Simulation summary

compound, symmetry, method, result, expt.
monoclinic Ba6Sb3As, No. 14, r²SCAN+rVV10, energy above hull 67 meV/atom; cohesive energy 3.73 eV/atom; density 4.60 g/cm³; formation energy with spin-orbit coupling -1.249 eV/atom, -
Ag2Ni3F8, C2/m, r²SCAN+U, energy above hull 44 meV/atom; density 5.11 g/cm³, -
C10H18Cl2O2, P21, r²SCAN+rVV10, energy above hull 111 meV/atom; cohesive energy 4.30 eV/atom; density 1.46 g/cm³, -
rhombohedral Ag2PtBr6, No. 148, r²SCAN+rVV10, energy above hull 0.0 meV/atom; cohesive energy 2.78 eV/atom; density 6.31 g/cm³; formation energy with spin-orbit coupling -0.406 eV/atom, "Ag2PtBr6 (phase not stated): formation enthalpy -398 kJ/mol (single crystal, 298 K)"
monoclinic Tl6BrCl5, No. 12, r²SCAN+rVV10, energy above hull 39 meV/atom; cohesive energy 2.98 eV/atom; density 6.27 g/cm³; formation energy with spin-orbit coupling -1.044 eV/atom, -
K2FeCl2F2, C2/m, r²SCAN+U, energy above hull 0.0 meV/atom; density 2.75 g/cm³, -
monoclinic CH3NH3AsO2·H2O, No. 4, r²SCAN+rVV10, energy above hull 66 meV/atom; cohesive energy 3.76 eV/atom; density 2.03 g/cm³, -
orthorhombic NaAgFeCl4, No. 24, r²SCAN+U, energy above hull 34 meV/atom; density 3.30 g/cm³, -